Cd3Zn3S5Se (space group P3m1) by GGA-PBEsol (remark: without LO-TO splitting) => highest-frequency Γ mode without LO–TO splitting 334 cm-1
Cu₂HgGeTe₂Se₂ (space group C2, No. 5) by r2SCAN+rVV10 (remark: without LO-TO splitting) => highest-frequency Γ mode without LO–TO splitting 252 cm-1